Computed values

La2RhIrGa in P4/nmm by r²SCAN -> CIE L* 78, CIELAB a* (+ red, − green) 1, yellowness (b*) 1, C* 2
CaGeO3 in P-1 by r²SCAN -> energy above the convex hull 21 meV/atom, cohesive energy E_c 5.41 eV per atom, density 3.96 g cm⁻³; vs measured: density 3.75 g/cm³ (wollastonite type)
trigonal LaY3Pt8 in P3m1 by r²SCAN -> Fermi-level density of states 0.49 per eV per atom
Cd2GeAs4 in Pnma by r²SCAN with spin–orbit coupling (remark: The undoped crystal's own electrons and holes change the coefficient by 10 μV/K or more up to 10¹⁸ per cm³ at 600 K and up to 10¹⁹ at 900 K, and the second set's often at heavier doping and lower temperature too. Those values, of which some even have their sign reversed, hang on the gap, and on giving electrons and holes the same relaxation time. r2SCAN usually makes a gap too narrow. HSE06 gives these bands a gap of 0.66 eV) -> intrinsic σ/τ at room temperature 0.00078 ×10¹⁸ per Ω m s, intrinsic σ/τ at 600 K 0.091 ×10¹⁸ per Ω m s, intrinsic σ/τ at 900 K 0.60 ×10¹⁸ per Ω m s
rhombohedral Ni2HfZrS6 in R3 by r²SCAN+rVV10 -> max. atomic moment 1.33 μB, magnetisation μ_0M 0.00 T, energy gain of the FM state over the most stable alternative spin configuration -94 meV per magnetic atom
monoclinic Zr2Nb in C2/m by r²SCAN -> interband ε_2 at 0.5 eV 128, interband ε_2 at 0.75 eV 80, interband ε_2 at 1 eV 57, interband ε_2 at 1.25 eV 36, interband ε_2 at 1.5 eV 26, interband ε_2 at 2 eV 17
FeCu2Al7 in P4/mnc by PBEsol -> room-temperature resistivity 35 uOhm cm
monoclinic Ce2AlVO6 in P21/c by r²SCAN+U -> shear modulus G 94 GPa, Young's modulus of elasticity 241 GPa